[DFT-PBEsol] Ta6SnSi (Pm-3): conventional cell volume (8 atoms) = 138.3 Å³
[r2SCAN+D3(BJ)] monoclinic titanium telluride (TiTe3) (P21/m): conventional cell volume = 216.0 Å³, number of atoms in the cell = 8
[PET-OMAD-S (machine-learned potential)] orthorhombic cadmium selenide (CdSe) (Cmc21): conventional cell volume (Z = 4) = 225.2 Å³, volume per atom = 28.16 Å³
[r2SCAN+U] monoclinic rubidium molybdenum chloride (RbMoCl6) (Cm): conventional cell volume (Z = 2) = 497.4 Å³
[DFT (LDA)] orthorhombic niobium platinum silicide (Nb2PtSi2) (Immm): conventional cell volume (10 atoms) = 149.8 Å³, volume per atom = 14.98 Å³
[r2SCAN+rVV10] In3P2SCl (Pmn21): conventional cell volume = 374.8 Å³, number of atoms in the cell = 14
[DFT-PBEsol] defect chalcopyrite Al2HgSe4: conventional cell volume (Z = 2) = 354.8 Å³, volume per atom = 25.34 Å³
[PBE+D3(BJ)] In3Ga4AlTe8 (P3m1): conventional cell volume = 509.1 Å³, number of formula units Z = 1